First-principles data

When Hf3Se7SnTe in P3m1 is calculated with rev-vdW-DF2, the volume of the unit cell (Z = 1) is 312.2 Å³.
We ran DFT-PBE on Mg4As2S in P4/mmm and found that its volume of the unit cell (7 atoms) is 155.5 Å³.
We ran MACE-MPA-0 (machine-learned potential) on CoMg5Ni2O8 in P4/mmm (remark: not the ground state) and found that its volume of the unit cell (Z = 1) is 156.0 Å³ and its volume per atom is 9.748 Å³.
We ran DFT (LDA) on Cu2GeSe3 in Cc and found that its volume of the unit cell (24 atoms) is 493.3 Å³.
We ran SevenNet-l3i5 (machine-learned potential) on B4V3 in Immm and found that its volume of the unit cell is 119.9 Å³, its number of atoms in the cell is 14 and its volume per atom is 8.564 Å³.
We ran DFT (LDA) on LaGe2 in P6/mmm and found that its volume of the unit cell is 68.03 Å³ and its number of formula units Z is 1.
When La5In2 in Ibam is calculated with r²SCAN+rVV10, the volume of the unit cell (Z = 4) is 923.7 Å³.
When Pb2PdZr in P4/nmm is calculated with vdW-DF-cx, the volume of the unit cell is 179.0 Å³ and the number of formula units Z is 2.
When SnGeO3 in R3 is calculated with r²SCAN+rVV10, the volume of the unit cell (hexagonal axes, 30 atoms) is 448.2 Å³.
When AlF4GaIn2O4 in Cm is calculated with HISS+SOC, the volume of the unit cell (24 atoms) is 315.7 Å³.
When GaNi2W in P4/mmm is calculated with DFT-r2SCAN, the volume of the unit cell (Z = 1) is 49.91 Å³.
We ran DFT-r2SCAN on Ta in Cmmm and found that its volume of the unit cell is 554.4 Å³ and its number of atoms in the cell is 30.